First-principles data

At the r²SCAN+rVV10 level, trigonal SnSe2 (0001) on top of hexagonal MoSe2 (0001) shows a work of separation of 0.274 J/m², a shortest distance across of 3.60 Å and an interface dipole of 0.171 eV. According to r²SCAN+rVV10, P4/nmm CaHI(001) on Pm-3m BaSnO3(100), fit 3 has a work of separation of 0.300 J/m², a shortest distance across of 3.39 Å and an interface dipole of -0.212 eV. At the r²SCAN+rVV10 level, tetragonal SrS2 (001) on top of cubic BaSnO3 (110), lattice match 4 shows a work of separation of 1.19 J/m², a shortest distance across of 2.44 Å and an interface dipole of 1.34 eV. According to r²SCAN+rVV10, the Ru (0001)/Ta2O5 (100) (B-type pentoxide structure) interface (remark: this method failed a lab check: a work of adhesion's change between two substrates) has a work of separation of 1.38 J/m², a work of adhesion (at most twice the metal's surface energy) of 1.38 J/m² and a contact angle of 125 degrees. According to r²SCAN+rVV10, tetragonal InGaSb2 (001) [zincblende (100)] on top of tetragonal Ca4As2O (001) has a work of separation of 0.893 J/m², a shortest distance across of 2.74 Å and an interface dipole of 1.34 eV. According to r²SCAN+rVV10, hexagonal YGa2 (11-20) on top of fcc Ag (110) has a work of separation of 2.00 J/m², a shortest distance across of 2.53 Å and a contact potential of 0.20 eV. At the r²SCAN+rVV10 level, hexagonal Ti (0001) on top of tetragonal LiOH (001) (remark: this method failed a lab check: work of separation) shows a work of separation of 2.31 J/m². At the r²SCAN+rVV10 level, Fm-3m KF(100) on Ima2 Ca2Ga2O5(110) shows a work of separation of 0.702 J/m², a shortest distance across of 1.89 Å and an interface dipole of -1.45 eV. At the r²SCAN+rVV10 level, tetragonal Sn (110) on top of tetragonal Ti5Te4 (110) shows a work of separation of 0.852 J/m², a shortest distance across of 2.89 Å and a contact potential of 0.727 eV. According to r²SCAN+rVV10, SnSe (010) [Cmcm] on top of β-ThCl4 (001) has a work of separation of 0.32 J/m², a shortest distance across of 3.25 Å and an interface dipole of -0.62 eV. According to r²SCAN+rVV10, body-centered tetragonal In (001) on top of tetragonal Zr9S2 (001) has a work of separation of 2.93 J/m², a shortest distance across of 2.88 Å and a contact potential of 0.267 eV. At the r²SCAN+rVV10 level, F-43m InAs(110) on P42/mnm GeO2(110) shows a work of separation of 1.12 J/m², a shortest distance across of 2.17 Å and an interface dipole of -1.44 eV. At the r²SCAN+rVV10 level, bcc Na (110) on top of hexagonal TiB2 (10-12), lattice match 2 shows a work of separation of 1.67 J/m², a shortest distance across of 2.66 Å and a contact potential of -2.18 eV. At the r²SCAN+rVV10 level, orthorhombic Mo2C (111) on top of fcc Ni (100) shows a work of separation of 4.64 J/m², a shortest distance across of 2.01 Å and a contact potential of -0.879 eV. According to r²SCAN+rVV10, B2 PrMg (111) on top of cubic YB6 (111) has a work of separation of 2.34 J/m², a shortest distance across of 2.72 Å and a contact potential of -1.54 eV. At the r²SCAN+rVV10 level, cubic TmAu (111) on top of orthorhombic GeS (100) (remark: this method failed a lab check: work of separation) shows a work of separation of 1.98 J/m². At the r²SCAN+rVV10 level, cubic CdS (110) on top of cubic ZrO2 (110) shows a work of separation of 0.695 J/m², a shortest distance across of 2.23 Å and an interface dipole of 1.49 eV. According to r²SCAN+rVV10, fcc Al (110) on top of orthorhombic antiperovskite Sr3SiO (100) (remark: this method failed a lab check: work of separation) has a work of separation of 1.57 J/m². At the r²SCAN+rVV10 level, tetragonal PrOBr (001) on top of cubic Ge (100), lattice match 3 shows a work of separation of 0.298 J/m², a shortest distance across of 2.86 Å and an interface dipole of -0.0914 eV. According to r²SCAN+rVV10, tetragonal HgCdTe2 (100) [zincblende (110)] on top of tetragonal Si3Ge (112) [diamond structure (110)] has a work of separation of 1.32 J/m², a shortest distance across of 2.42 Å and an interface dipole of -0.42 eV. According to r²SCAN+rVV10, cubic RbI (100) on top of cubic SrTiO3 (110) has a work of separation of 0.309 J/m², a shortest distance across of 2.84 Å and an interface dipole of -0.618 eV. At the r²SCAN+rVV10 level, the Os (0001)/HfO2 (210) (polar orthorhombic hafnia structure) interface (remark: this method failed a lab check: a work of adhesion's change between two substrates) shows a work of separation of 1.99 J/m², a work of adhesion (at most twice the metal's surface energy) of 1.99 J/m² and a contact angle of 117 degrees. According to r²SCAN+rVV10, trigonal Si3N4 (10-10) on top of rhombohedral NaTmS2 (10-14) has a work of separation of 1.26 J/m², a shortest distance across of 2.14 Å and an interface dipole of 0.45 eV. According to r²SCAN+rVV10, the Al (001)/MgB2 (10−11) (aluminium diboride structure) interface has a work of separation of 2.40 J/m², a work of adhesion (at most twice the metal's surface energy) of 2.39 J/m², a contact angle of 0 degrees and a spacing of 1.64 Å. According to r²SCAN+rVV10, orthorhombic CaCl2 (010) on top of tetragonal CuGaS2 (110) has a work of separation of 0.41 J/m², a shortest distance across of 2.28 Å and an interface dipole of -0.07 eV. According to r²SCAN+rVV10, the Ag (001)/NiGe (011) (MnP structure) interface has a work of separation of 1.94 J/m², a work of adhesion (at most twice the metal's surface energy) of 1.94 J/m², a contact angle of 60 degrees and a spacing of 1.64 Å. According to r²SCAN+rVV10, cubic Co2MnSi (111) on top of trigonal Ho2O2Se (0001) (remark: this method failed a lab check: work of separation) has a work of separation of 2.50 J/m². According to r²SCAN+rVV10, tetragonal Y2BiO2 (001) on top of tetragonal InGaP2 (100) [zincblende (110)], lattice match 2 (remark: this method failed a lab check: work of separation) has a work of separation of 1.94 J/m². According to r²SCAN+rVV10, P63/mmc BN(0001) on Pm-3m BaSnO3(100) has a work of separation of 0.654 J/m², a shortest distance across of 1.54 Å and an interface dipole of -0.262 eV. At the r²SCAN+rVV10 level, Pt(111) on ZrO2(−111) (baddeleyite structure) (remark: this method failed a lab check: a work of adhesion's change between two substrates) shows a work of separation of 1.25 J/m², a work of adhesion (at most twice the metal's surface energy) of 1.25 J/m² and a contact angle of 114 degrees. According to r²SCAN+rVV10, bcc Li (110) on top of tetragonal Mo5Si3 (101), lattice match 3 has a work of separation of 2.19 J/m², a shortest distance across of 2.45 Å and a contact potential of -1.30 eV. According to r²SCAN+rVV10, tetragonal CuAlSe2 (103) on top of cubic Rb2Se (111), lattice match 2 has a work of separation of 0.399 J/m², a shortest distance across of 2.20 Å and an interface dipole of 1.37 eV.